{"formula": "orthorhombic KTlRb₂H₄", "sg": "Cmmm", "case": "on the lattice of CsRb2KH4", "xc": "DFT-HSE06", "mean nearest-neighbour distance [Å]": 3.005, "mean Tl-site bond distance (CN = 6) [Å]": 3.009}
{"formula": "rhombohedral Y₂SiSe", "sg": "R-3m", "xc": "DFT-r2SCAN", "nearest-neighbour Y–Si distance [Å]": 2.86, "nearest-neighbour Y–Se distance [Å]": 2.98}
{"formula": "KLiBeF4", "sg": "P63", "xc": "DFT-r2SCAN", "ρ_calc [g/cm³]": 2.32, "formation energy ΔEcp relative to the most competing phases [meV/atom]": -1, "cohesive energy (E_coh) [eV/atom]": 4.72}
{"formula": "monoclinic Al₂Ag₂SeS₃", "sg": "C2", "case": "vacancy on the Se sublattice (VSe)", "xc": "DD-RSH-CAM", "transition level ε(2+/0) measured from the VBM [eV]": 1.60, "transition level ε(2+/0) measured down from the CBM [eV]": 1.97, "acceptor ionization energy (0/-) [eV]": 2.74, "transition level ε(0/-) measured down from the CBM [eV]": 0.83, "transition level ε(-/2-) measured from the VBM [eV]": 3.37, "transition level ε(-/2-) measured down from the CBM [eV]": 0.20}
{"formula": "triclinic Fe₃O₁₆P₂", "sg": "P-1", "xc": "r2SCAN+U+rVV10", "bulk-to-shear modulus ratio": 2.07, "P-wave velocity VP [km s⁻¹]": 3.49, "vt [km s⁻¹]": 1.89, "average elastic wave velocity vm [km s⁻¹]": 2.11, "characteristic Debye temperature Θ [K]": 263, "κL,min [W m-1 K-1]": 0.71}
{"formula": "monoclinic Co₂Ti₅", "sg": "C2/c", "xc": "DFT-r2SCAN", "L* (CIELAB colour)": 78, "a* (CIELAB colour)": 2, "color parameter b*": -2, "C*": 3}
{"formula": "tetragonal In₃ScLa₂", "sg": "P4/mmm", "xc": "DFT-r2SCAN", "computed energy gap [eV]": 0.0}
{"formula": "monoclinic Ta₂Te₃", "sg": "P2₁/m", "xc": "DFT-HSE06", "computed energy gap [eV]": 0.0}
{"formula": "monoclinic Mn₂MgO₄", "sg": "Cm", "case": "(11-1) facet, top layer a half layer of Mg, then Mn₂O₄ and, on the other side, top layer a half layer of Mg, then 2 O", "xc": "r2SCAN+U", "mean surface excess energy per unit area [J/m²]": 1.00, "offset of the empty surface band minimum below the bulk CBM [eV]": 0.34, "mean direction-averaged surface stress (tensile positive) [N/m]": 2.6}
{"formula": "Ni2PdTiO6", "sg": "R3", "xc": "r2SCAN+U", "bulk-to-shear modulus ratio": 2.29, "P-wave velocity VP [km s⁻¹]": 7.44, "vt [km s⁻¹]": 3.91, "average elastic wave velocity vm [km s⁻¹]": 4.37, "characteristic Debye temperature Θ [K]": 601, "κL,min [W m-1 K-1]": 1.8}
{"formula": "tetragonal RuCo₃Hf₄", "sg": "I4/mmm", "xc": "DFT-r2SCAN", "saturation magnetic polarisation Js [T]": 0.27, "Fermi-level spin polarization [%]": 64}
{"formula": "Ba2MnTiSe6", "sg": "P-3m1", "xc": "r2SCAN+rVV10", "net magnetic moment μ [Bohr magnetons per atom]": 0.0}
{"formula": "orthorhombic ZnHf₃O", "sg": "Cmcm", "xc": "DFT-r2SCAN", "electronic DOS at the Fermi energy [per eV per atom]": 0.51}
{"formula": "Sr3ZnCoO6", "sg": "C2/c", "case": "(100) surface, ending in O over Sr, from the bulk band edges", "xc": "r2SCAN+U", "E_vac − E_CBM [eV]": 3.7}
{"formula": "monoclinic SrLi₃P₂", "sg": "C2/m", "xc": "r2SCAN shifted to the HSE06 gap", "computed E_onset − Eg [eV]": 0.91, "lowest photon energy with direct absorption coefficient α_dir ≥ 10 μm⁻¹ [eV]": 2.80, "589 nm absorption coefficient due to k-conserving transitions [per μm]": 5.0, "ideal solar cell efficiency η (thickness L = 0.5 μm, direct absorption) [%]": 12.2}
{"formula": "Nb5Sb4", "sg": "I4/m", "xc": "DFT-r2SCAN", "L* (CIELAB colour)": 75, "a* (CIELAB colour)": 0.00, "color parameter b*": 2, "C*": 2}
{"formula": "rocksalt KBr", "sg": "Fm-3m", "xc": "AM05", "computed direct band gap [eV]": 4.544, "experiment": "band gap 7.6 eV"}
{"formula": "2H-SiC", "case": "H substituting for Si (HSi), 1 in 24", "xc": "DD-RSH-CAM", "remark": "doubtful", "computed widest DOS gap near the Fermi level EF [eV]": 1.811, "experiment": "undoped SiC (2H, P63mc): band gap 3.3 eV (indirect)"}
{"formula": "tetragonal PtPd₃Sr₂Ge₄", "sg": "P-4m2", "xc": "DFT-r2SCAN", "unscreened Drude plasma energy [eV]": 4.98, "minimum Drude plasma frequency over polarization directions [eV]": 2.86, "lowest plasmon energy [eV]": 12.92, "−Re(ε)/Im(ε) at a wavelength of 633 nm": 0.99, "solar absorptance of an opaque sample [%]": 32, "visible transmittance T_vis at a film thickness of 10 nm [%]": 43}
{"formula": "rhombohedral Ni₃FeZr₂", "sg": "R-3m", "xc": "DFT-r2SCAN", "saturation magnetic polarisation Js [T]": 0.34, "Fermi-level spin polarization [%]": -10}
{"formula": "trigonal InYSrBr₆", "sg": "P-31c", "xc": "r2SCAN+rVV10 shifted to the HSE06 gap", "lowest photon energy with direct absorption coefficient α_dir ≥ 1 μm⁻¹ [eV]": 4.03, "computed E_onset − Eg [eV]": 0.25, "lowest photon energy with direct absorption coefficient α_dir ≥ 10 μm⁻¹ [eV]": 4.23, "589 nm absorption coefficient due to k-conserving transitions [per μm]": 0.00, "ideal solar cell efficiency η (thickness L = 0.5 μm, direct absorption) [%]": 0.0}
{"formula": "orthorhombic AgLa₄N", "sg": "Pmmn", "xc": "DFT-r2SCAN", "absorptive part of the interband relative permittivity at 3 eV": 6.4, "absorptive part of the interband relative permittivity at 5 eV": 4.4}
{"formula": "Ta2NbWSi8", "sg": "P2/m", "case": "neutral Nb-on-Ta antisite (site 2 of 2), 24-atom cell, from the pure elements", "xc": "rMS-RPBEl", "remark": "doubtful: it includes the strain energy of another functional's geometry", "defect formation energy [eV]": -0.2}
{"formula": "cubic CuPtRuSi", "sg": "F-43m", "xc": "DFT-r2SCAN", "absorptive part of the interband relative permittivity at 0.5 eV": 15, "absorptive part of the interband relative permittivity at 0.75 eV": 19, "absorptive part of the interband relative permittivity at 1 eV": 19, "absorptive part of the interband relative permittivity at 1.25 eV": 25, "absorptive part of the interband relative permittivity at 1.5 eV": 27, "absorptive part of the interband relative permittivity at 2 eV": 17}